DFT results

* Ca$_4$MgAg (P4/mmm, No. 123): r²SCAN electron occupation of the 4d subshell per silver atom 9.9, occupied Ag 4d band centre relative to E$_F$ -4.95 eV